Calculated properties

With r2SCAN+rVV10, we obtain for C7H5KOS (C2/c) a conduction-band mass along the layers of 2.9 m_0, an electron DOS mass mde of 2.2 m_0, a 300 K effective density of conduction-band states NC of 7.9e+19 cm⁻³, an energy of the next conduction band above the lowest one of 0.00 eV, an effective hole mass of 21 m_0 and an in-plane hole effective mass of 14 m_0. With r2SCAN+rVV10, we obtain for NbSeSCl₂ (#2) a conduction-band mass along the layers of 1.6 m_0, an electron DOS mass mde of 2.3 m_0, a 300 K effective density of conduction-band states NC of 8.7e+19 cm⁻³, an energy of the next conduction band above the lowest one of 0.48 eV, an effective hole mass of 2.7 m_0 and an in-plane hole effective mass of 4.5 m_0. Calculations on GaRhF6 (C2/m) with r2SCAN+rVV10 yield a conduction-band mass along the layers of 2.4 m_0, an electron DOS mass mde of 6.5 m_0, a 300 K effective density of conduction-band states NC of 4.2e+20 cm⁻³, an energy of the next conduction band above the lowest one of 0.17 eV, an effective hole mass of 7.4 m_0 and an in-plane hole effective mass of 5.1 m_0. With r2SCAN+rVV10, we obtain for Mg3(PO4)2·8H2O (C2/m) a conduction-band mass along the layers of 0.50 m_0, an electron DOS mass mde of 0.48 m_0, a 300 K effective density of conduction-band states NC of 8.3e+18 cm⁻³, an energy of the next conduction band above the lowest one of 2.44 eV, an effective hole mass of 14 m_0 and an in-plane hole effective mass of 11 m_0. Calculations on C6H10Br2Cl2CuN8 (P21/c) with r2SCAN+rVV10 yield a conduction-band mass along the layers of 3.9 m_0, an electron DOS mass mde of 8.9 m_0, a 300 K effective density of conduction-band states NC of 6.6e+20 cm⁻³, a splitting between the lowest CB and the next like-spin CB of 0.00 eV, an energy separation to the opposite-spin conduction band minimum of 2.09 eV and an effective hole mass of 1.5 m_0. Calculations on paralaurionite (lead hydroxychloride) with r2SCAN+rVV10 yield a conduction-band mass along the layers of 0.34 m_0, an electron DOS mass mde of 0.80 m_0, a 300 K effective density of conduction-band states NC of 1.8e+19 cm⁻³, an energy of the next conduction band above the lowest one of 0.40 eV, an effective hole mass of 1.3 m_0 and an in-plane hole effective mass of 0.98 m_0. With r2SCAN+rVV10, we obtain for ScPSe2S2 (P-1) a conduction-band mass along the layers of 0.67 m_0, an electron DOS mass mde of 1.9 m_0, a 300 K effective density of conduction-band states NC of 6.4e+19 cm⁻³, an energy of the next conduction band above the lowest one of 0.63 eV, an effective hole mass of 1.5 m_0 and an in-plane hole effective mass of 1.2 m_0. Calculations on aluminum oxyfluoride (#59) with r2SCAN+rVV10 yield a conduction-band mass along the layers of 0.48 m_0, an electron DOS mass mde of 0.48 m_0, a 300 K effective density of conduction-band states NC of 8.4e+18 cm⁻³, an energy of the next conduction band above the lowest one of 3.52 eV, an effective hole mass of 1.3 m_0 and an in-plane hole effective mass of 0.85 m_0. With r2SCAN+rVV10, we obtain for NaIBr4 (C2/c) a conduction-band mass along the layers of 2.5 m_0, an electron DOS mass mde of 4.3 m_0, a 300 K effective density of conduction-band states NC of 2.2e+20 cm⁻³, an energy of the next conduction band above the lowest one of 0.00 eV, an effective hole mass of 6.0 m_0 and an in-plane hole effective mass of 4.8 m_0. With r2SCAN+rVV10, we obtain for SnGeS2 (Pmc21) a conduction-band mass along the layers of 0.45 m_0, an electron DOS mass mde of 0.68 m_0, a 300 K effective density of conduction-band states NC of 1.4e+19 cm⁻³, an energy of the next conduction band above the lowest one of 0.30 eV, an effective hole mass of 0.54 m_0 and an in-plane hole effective mass of 0.43 m_0. Calculations on MgCd₂I₆ (#12) with r2SCAN+rVV10 yield a conduction-band mass along the layers of 0.57 m_0, an electron DOS mass mde of 0.96 m_0, a 300 K effective density of conduction-band states NC of 2.4e+19 cm⁻³, an energy of the next conduction band above the lowest one of 0.54 eV, an effective hole mass of 1.2 m_0 and an in-plane hole effective mass of 1.1 m_0.